Calculated properties

At the r2SCAN+rVV10 level, monoclinic NaLi$_{2}$F$_{6}$ (sodium lithium fluoride) (C2/m) shows a total magnetic moment per formula unit of 0.00 μB.
At the CAM-B3LYP level, tetragonal MnBeZn$_{2}$O$_{4}$ (manganese beryllium zinc oxide) (I$\bar{4}$2m) (remark: another spin order may be lower) shows a total magnetic moment per formula unit of 5.00 μB.
According to r2SCAN+rVV10, monoclinic C$_{14}$H$_{14}$CoO$_{7}$ (C2/c) has a total magnetic moment per formula unit of 0.00 μB.
At the HSEsol level, monoclinic Mg$_{8}$Sn$_{8}$Sb$_{15}$S (C2) shows a total magnetic moment per formula unit of 0.00 μB.
At the r2SCAN level, orthorhombic La$_{3}$InO$_{6}$ (lanthanum indium oxide) (Cmc2$_{1}$) shows a total magnetic moment per formula unit of 0.00 μB.
At the PBE level, Co2TaO4 (Imma) (remark: another spin order may be lower) shows a total magnetic moment per formula unit of 5.00 μB.
At the r2SCAN level, Hf4MnRu3 (P4/mmm) shows a total magnetic moment per formula unit of 0.25 μB.
At the r2SCAN+rVV10 level, tetragonal Sr$_{7}$Bi$_{3}$O$_{2}$ (strontium bismuth oxide) (I4/mmm) shows a total magnetic moment per formula unit of 0.00 μB.